First-principles data

crystal & symmetry & method & result \\
\hline
Sr4CaB3N6 & Im-3m & vdW-DF-cx & average DOS within approximately ±0.4 eV of the Fermi level 0.387 states/eV per atom \\
La6Ni2Al intermetallic & Immm, orthorhombic & DFT-r2SCAN & average volume per atom 29.0 Å^3/atom \\
tetrapalladium sulfide (Pd4S) & P-421c, tetragonal & PBEsol+DMFT at 600 K with a fixed double counting & minimum of the magnetic-ion character at the VBM and at the CBM (DMFT, 0 if gapless or if the gap is set by a wide band) 0.00 % \\
Na2V(SO4)F3 & P-1, triclinic & r2SCAN+U & asymptotic Curie temperature -19 K \\